Simulation summary

Task: estimate the r2SCAN result for monoclinic Pd5Te in No. 12.
Answer: elastic constant C46 15.0 GPa

Q: What does r2SCAN give for ScIr5Al4 in P4/mmm?
A: The elastic constant C11 is 417 GPa, the elastic constant C12 is 113 GPa, the elastic constant C13 is 178 GPa, the elastic constant C33 is 290 GPa, the elastic constant C44 is 121 GPa and the elastic constant C66 is 121 GPa.

Q: What does r2SCAN give for monoclinic La3CoC4 in No. 12?
A: The elastic constant C46 is 13.9 GPa.

Q: What does r2SCAN+rVV10 give for rhombohedral TlEuS2 in No. 166?
A: The elastic constant C11 is 81.1 GPa, the elastic constant C12 is 26.2 GPa, the elastic constant C13 is 32.4 GPa, the elastic constant C33 is 61.3 GPa, the elastic constant C44 is 25.3 GPa and the elastic constant C14 is 9.9 GPa.